Within PET-MAD-S 1.6+D3(BJ) (machine-learned potential), Sr4As2ClBr [Imma] is found to have a cell volume (32 atoms) of 989.7 Å³.

Sr2CuGe2O7 [P-42_1m] was studied in r²SCAN, where its cell volume (Z = 2) equals 358.4 Å³.

Within GGA-PBEsol, AgGaBr4 [C2] is found to have a cell volume (12 atoms) of 385.2 Å³.

Within r2SCAN+D4, As2Te3 [R3c] is found to have a cell volume (hexagonal axes, Z = 6) of 1035 Å³.

Within SevenNet-l3i5 (machine-learned potential), LiCa4B3N6 [Im-3m] is found to have a cell volume of 358.6 Å³, a number of atoms in the cell of 28 and a volume per atom of 12.81 Å³.

BaAgGe [P6_3/mmc] was studied in r²SCAN, where its cell volume equals 173.5 Å³ and its number of atoms in the cell equals 6.

Within r²SCAN, TiNi2Si2 [I4/mmm] is found to have a cell volume of 127.3 Å³ and a number of formula units Z of 2.

cubic SrSnO3 [Pm-3m] was studied in PET-OMAD-S (machine-learned potential), where its cell volume (Z = 1) equals 66.86 Å³.

Within vdW-DF3-opt2, ZrTiSe4 [P2/m] is found to have a cell volume (6 atoms) of 138.2 Å³.

Within r²SCAN, Sc2HfInC [P4/mmm] is found to have a cell volume of 92.30 Å³ and a number of formula units Z of 1.

TiFeSn [Pnma] was studied in r²SCAN, where its cell volume equals 201.0 Å³ and its number of atoms in the cell equals 12.

Ga4InN5 [Immm] was studied in GGA-PBEsol, where its cell volume (20 atoms) equals 201.8 Å³.

SrNi6Sn6 [Immm] was studied in r²SCAN, where its cell volume (Z = 2) equals 441.0 Å³.

Ti4B2SnPb [P2/m] was studied in MACE-MPA-0 (machine-learned potential), where its cell volume (Z = 1) equals 131.2 Å³.

tin(II) bromide [P-3m1] was studied in rev-vdW-DF2, where its cell volume equals 102.0 Å³, its number of formula units Z equals 1 and its volume per atom equals 33.99 Å³.

Within PBE0, pyrite-type OsS2 [Pa-3] is found to have a cell volume of 176.2 Å³ and a number of atoms in the cell of 12.

TaGeSi [Fdd2] was studied in GGA-PBEsol, where its cell volume equals 363.1 Å³, its number of atoms in the cell equals 24 and its volume per atom equals 15.13 Å³.

Within rev-vdW-DF2, AlVTe2O8 [P21/c] is found to have a cell volume of 618.2 Å³ and a number of atoms in the cell of 48.

calcium nickel nitride [P4/mmm] was studied in GGA-PBEsol, where its cell volume (3 atoms) equals 43.63 Å³.

Within PET-MAD-S 1.6 (machine-learned potential), KBaHgBi [F-43m] is found to have a cell volume (Z = 4) of 602.8 Å³.

15R-zinc sulfide was studied in GGA-PBEsol, where its cell volume (hexagonal axes) equals 575.5 Å³, its number of formula units Z equals 15 and its volume per atom equals 19.18 Å³.

Ti4InN2Se [Amm2] was studied in GGA-PBEsol, where its cell volume equals 215.0 Å³ and its number of formula units Z equals 2.

Within PET-OMAD-S (machine-learned potential), Sn5Si3 [Amm2] is found to have a cell volume of 458.0 Å³ and a number of formula units Z of 2.

Within r2SCAN+rVV10, KCrP2SeS6 [C2] is found to have a cell volume (Z = 2) of 523.6 Å³ and a volume per atom of 23.80 Å³.

Ca4HgPb2 [R-3m] was studied in GGA-PBEsol, where its cell volume (hexagonal axes, 21 atoms) equals 652.8 Å³ and its volume per atom equals 31.09 Å³.

BaCu2HfS4 [I222] was studied in GGA-PBEsol, where its cell volume (16 atoms) equals 363.0 Å³.

Within r2SCAN+rVV10, KNaRuCl6 [P-31c] is found to have a cell volume (18 atoms) of 494.1 Å³.

Within GGA-PBEsol, Ba2SrNBi [P4/mmm] is found to have a cell volume (Z = 1) of 155.8 Å³ and a volume per atom of 31.17 Å³.

Within r2SCAN+rVV10, NH4Cd2F5 [Pmmn] is found to have a cell volume (24 atoms) of 242.9 Å³.

Sr3AsP [Pmmn] was studied in SCAN+rVV10, where its cell volume (Z = 2) equals 319.3 Å³ and its volume per atom equals 31.93 Å³.

Within SevenNet-l3i5 (machine-learned potential), Ti3Ga4 [Immm] is found to have a cell volume (14 atoms) of 229.0 Å³.

Within rVV10, PbZnTe2 [P3m1] is found to have a cell volume (Z = 2) of 285.3 Å³.